{"compound": "B2 CoHf", "space_group": "No. 221", "method": "LDA", "remark": "not the ground state", "unit cell volume (Z = 1) [Å³]": 29.08, "volume per atom [Å³]": 14.54}
{"compound": "B4 MgO", "method": "rigid-ion Morse (force field)", "unit cell volume (4 atoms) [Å³]": 48.24}
{"compound": "rhombohedral InGa2BAs4", "space_group": "No. 160", "method": "r²SCAN", "unit cell volume (hexagonal axes) [Å³]": 525.9, "number of atoms in the cell": 24}
{"compound": "Ge3PbC4", "space_group": "Pm", "method": "SOGGA", "unit cell volume [Å³]": 114.9, "number of formula units Z": 1}
{"compound": "Cu3Au-type TiPt3", "method": "PBE", "unit cell volume (4 atoms) [Å³]": 61.49, "volume per atom [Å³]": 15.37}
{"compound": "hexagonal Zr2Te", "space_group": "No. 194", "method": "r²SCAN", "unit cell volume [Å³]": 147.4, "number of formula units Z": 2}
{"compound": "B1 ScS", "method": "PBE", "unit cell volume (8 atoms) [Å³]": 142.4}
{"compound": "Pd3AuZn4", "space_group": "P4/mmm", "method": "r²SCAN", "unit cell volume (Z = 1) [Å³]": 114.9}